r2SCAN, harmonic predicts that YAlB2O6 (C2/c) has a ratio of the lowest phonon gap's upper edge to its lower (1 if there is no gap) by r2SCAN of 1, a zero-point energy by r2SCAN of 102.7 meV per atom and a vibrational entropy at 298 K by r2SCAN of 107 J/(mol K).
harmonic phonons (r2SCAN, with PBEsol+U's Born charges) gives MnNb2O6 (Pbcn) a ratio of the lowest phonon gap's upper edge to its lower (1 if there is no gap) by r2SCAN of 1, a zero-point energy by r2SCAN of 68.1 meV per atom, a vibrational entropy at 298 K by r2SCAN of 166.5 J/(mol K) and a harmonic heat capacity at 298 K by r2SCAN of 170.1 J/(mol K).